Simulation summary

Formula; Symmetry; System; Theory; Remark; Result; experiment
MgSb2H2F14; Pnma; -; r2SCAN meta-GGA; -; "electron effective mass for density of states calculations 1.0 m0; electron effective density of states (Nc) at room temperature 2.5e+19 cm⁻³; energy distance from the lowest conduction band to the next 0.18 eV; mdh* 38 m0; effective valence band density of states (300 K) 5.9e+21 cm⁻³; energy separation between the two highest valence bands 0.00 eV"; -
D019 PtCo₃(0001) surface; -; -; r2SCAN meta-GGA; on (0001), C next to Co and Pt, O to Co, at a higher saddle than the lowest, with the bond at 1.68 Å; r²SCAN transition state energy for dissociative chemisorption of CO₂ 0.30 eV; -
Sc4Co; I4/m; +1% biaxial strain in the (100) plane; r2SCAN meta-GGA; -; lowest zone-centre optic mode frequency (negative when imaginary) 90.06 cm^-1; -
15R-carborundum; -; -; r2SCAN meta-GGA; -; "Si 3p orbital occupancy per atom 2.0; C 2p orbital occupancy per atom 3.8; occupied C 2p band center relative to the valence band maximum -3.67 eV"; -
monoclinic OsHgCs₂F₆; C2/m; -; HSE06 hybrid DFT; -; calculated band gap 2.3 eV; -
monoclinic TiMnLi₂Se₄; P2/m; -; r2SCAN meta-GGA; -; magnetic moment per atom 0.6 μB per atom; -
Ba6TeSe4; Cmcm; at 300 K; r2SCAN+rVV10; "metallic, and in good metals electrons carry most of the heat; the lattice part leaves out scattering by electrons, so may be too high"; "κL along a 2.5 W/m·K; lattice thermal conductivity along [010] 1.3 W/m·K; lattice part of the thermal conductivity along c 0.90 W/m·K"; -
hexagonal CuY₆Sb₂; P6̄2m; -; r2SCAN+rVV10; -; density of states at the Fermi level with spin-orbit coupling 0.64 per eV per atom; -
WCo2Pt; P4/mmm; -; AM05; -; bulk modulus B0 308 GPa; -
orthorhombic GaFeNb; Imma; -; r2SCAN with spin–orbit coupling; -; μ₀M_spin 0.63 T; -
trigonal ErCaCsBr₆; P312; -; r2SCAN+rVV10; -; mean atomic volume 40 Å³ per atom; -
hexagonal CuHo₃SiS₇; P6₃; -; r2SCAN meta-GGA; -; "Frohlich constant for electrons 1.45; Eb (electron polaron) 46 meV; effective mass of the electron polaron 0.94 m0; Fröhlich electron-phonon coupling parameter for holes 1.89; Eb (hole polaron) 60 meV; m* (hole polaron) 1.6 m0"; -
orthorhombic CuPd₆Se₂; Fmmm; -; r2SCAN meta-GGA; -; "main component Vzz of the EFG tensor at Cu -2.50 ×10²¹ V/m²; electric field gradient asymmetry η at the copper nucleus 0.14; magnitude of the Cu quadrupole coupling constant 13.3 MHz; highest nuclear quadrupole resonance frequency of copper 6.66 MHz; main component Vzz of the EFG tensor at Se -3.19 ×10²¹ V/m²; electric field gradient asymmetry η at the selenium nucleus 0.69"; -
triclinic BiTe₂Br₄(010) surface; P1̄; outermost layer Te, subsurface Br, from the bulk band edges; HSE06 hybrid DFT; -; surface IP 6.6 eV; -
SnO on MoSe2; -; -; r2SCAN+rVV10; -; "binding energy per unit area 13.3 meV Å⁻²; interlayer spacing 3.80 Å; interface dipole energy -0.106 eV"; -
Mg3Ga2Sb2TeSe2; Imm2; -; r2SCAN+rVV10; -; ΔEf -0.8 eV atom⁻¹; -
triclinic CuNaKSi₄O₁₀; P1̄; -; r2SCAN meta-GGA; -; "C11 177 GPa; C12 30.2 GPa; C13 37.0 GPa; C22 48.6 GPa; C23 24.7 GPa; C33 149 GPa"; -
monoclinic PdCaSr₃; Cm; -; r2SCAN meta-GGA; -; mean atomic volume 41 Å³ per atom; -
BiCu3Se4; Pmn21; -; r2SCAN meta-GGA; -; "C11 85.5 GPa; C12 52.7 GPa; C13 50.5 GPa; C22 81.9 GPa; C23 49.1 GPa; C33 99.0 GPa"; -
orthorhombic chromium tetraboride; Immm; -; r2SCAN meta-GGA; -; "C44 229 GPa; C55 267 GPa; C66 295 GPa"; -
TlYbS2; R-3m; at 300 K; r2SCAN meta-GGA; -; "ω at 50% κph accumulation (100 nm grains) 68 cm^-1; ω at 90% κph accumulation (100 nm grains) 191 cm^-1"; -
amorphous Ge10Se76S14; -; -; r2SCAN+rVV10; a learned potential made the glass; "cv (harmonic, 100 K) 0.235 J/(g K); cv (harmonic, 150 K) 0.281 J/(g K); cv (harmonic, 200 K) 0.305 J/(g K); cv (harmonic, 250 K) 0.318 J/(g K); cv (harmonic, 300 K) 0.326 J/(g K); cv (harmonic, 400 K) 0.335 J/(g K)"; -
trigonal Gd₂SbI₂; P3̄m1; -; r2SCAN+rVV10; -; "interband contribution to ε2 at 3 eV 3.1; interband contribution to ε2 at 5 eV 6.8"; -
orthorhombic InMnLuSe₃; Cmcm; -; r2SCAN+rVV10; -; "Bader partial charge averaged over Lu sites 1.89 e; Bader partial charge averaged over Mn sites 1.01 e; Bader partial charge averaged over In sites 0.67 e; Bader partial charge averaged over Se sites -1.19 e"; -
orthorhombic SnGaPd₄; Pnma; -; r2SCAN meta-GGA; -; calculated band gap 0.0 eV; -
orthorhombic titanium monosilicide; Cmcm; -; r2SCAN meta-GGA; -; bulk modulus B0 155 GPa; -
TiC(100)–GaTe monolayer interface; -; -; r2SCAN+rVV10 with HSE06 band edges; this method failed a lab check: a barrier's change between two contacts, against spectra; "Ec − EF at the interface 0.926 eV; EF − Ev at the interface 1.197 eV"; -
L21 GaNi₂Mn; -; -; HSE06 hybrid DFT; -; calculated band gap 0.0 eV; GaNi2Mn (phase not stated): band gap = 0 eV (metallic, no gap)
Ag₂ZnSnS₄(001) [I4̄2m]/SiS₂(010) [Ibam]; -; -; r2SCAN+rVV10 with HSE06 band edges; -; "valence band offset (Ag₂ZnSnS₄ relative to SiS₂) 1.86 eV; conduction band offset (Ag₂ZnSnS₄ relative to SiS₂) -0.695 eV"; -
tetragonal BiSr₄PO; I4mm; -; r2SCAN+rVV10; -; "electron effective mass for density of states calculations 0.35 m0; electron effective density of states (Nc) at room temperature 5.2e+18 cm⁻³; energy distance from the lowest conduction band to the next 0.35 eV; hole effective mass mp* 0.48 m0; mdh* 2.2 m0; effective valence band density of states (300 K) 8.2e+19 cm⁻³"; -
amorphous silicon aluminum oxynitride (Al/(Si+Al) = 0.36, N/(N+O) = 0.32); -; -; r2SCAN+rVV10; a learned potential made the glass; "dens. 2.743 g/cm³; Young's modulus of elasticity 131.710 GPa; mean cation coordination number 4.076; average bond length 1.731 Å; formation energy per atom (E_form) -2.334 eV atom⁻¹"; -
ThSi2-type yttrium disilicide; -; (110) plane strained biaxially by +1%; r2SCAN meta-GGA; -; "cell length a 3.984 Å; lattice constant c 14.70 Å; crystallographic density Dx 4.132 g/cm³; ⟨dNN⟩ 2.586 Å; minimum first-shell coordination distance d_min of Si 2.357 Å; longest Si bond length in the first coordination shell 2.414 Å"; "unstrained YSi2 (alpha-ThSi2 type, I41/amd): a = 4.04, c = 13.42 Å; unstrained YSi2 (tetragonal, I41/amd): density = 4.39 g/cm³ (theoretical density)"